Calculated properties

[r2SCAN] V₂CrRu (Fm3̄m): unscreened Drude plasma energy = 4.34 eV, lowest plasmon frequency = 10.55 eV, solar absorptance of an opaque sample = 38 %, visible transmittance T_vis at a film thickness of 10 nm = 10 %, absorptive part ε_2 of the interband dielectric function averaged from 800 to 2500 nm = 45
[r2SCAN+U shifted to the HSE06 gap] BaBe2MnCl8 (R-3): long-wavelength limit of the optical refractive index n_∞ = 1.78, optical dielectric constant = 3.18, index of refraction at 589 nm = 1.81, double refraction at long wavelengths = 0.003, birefringence at 589 nm = 0.003, reciprocal dispersive power = 46
[DD-RSH-CAM] Ba₃MoO₆ (C2/m), Vac_{O} defect (remark: further charges may be stable; The perfect crystal gains by a distortion that a defect or a carrier set off in another calculation, so it is probably unstable at 0 K, and these numbers are for the undistorted form): charge-state transition level (2+/+) referenced to the VBM = 3.51 eV, charge-state transition level (2+/+) under the CBM = 0.94 eV
[r2SCAN] LiCa2Rh3 (R-3m): magnetic moment at the Ca site = -0.03 μ_B, magnetic moment at the Rh site = 0.44 μ_B
[r2SCAN] CeBS₃ (Pna2₁), (010)-oriented surface, top layer S, then S: site-projected magnetic moment of the outermost Ce atoms = 1.01 μ_B
[r2SCAN+rVV10] orthorhombic BaTiO₃ (100) covered by cubic KMnF₃ (100): ideal work of separation = 1.76 J m-2, shortest interatomic distance across the interface = 2.04 angstrom, interfacial dipole shift = -1.96 eV
[r2SCAN with HSE06 band edges] Ba2SrWO6 (C2/m), K on Ba's site: charge-state transition level (0/−) referenced to the VBM = 1.09 eV, charge-state transition level (0/−) under the CBM = 3.21 eV
[r2SCAN+U] TlInUCl₆ (P3̄1c): electric field gradient V_zz at Tl = 4.25 ×10²¹ V/m², Tl-site field-gradient asymmetry parameter = 0.00, electric field gradient V_zz at In = 1.96 ×10²¹ V/m², In-site field-gradient asymmetry parameter = 0.00, In quadrupolar coupling constant C_Q (absolute value) = 36.6 MHz, highest In NQR frequency = 6.10 MHz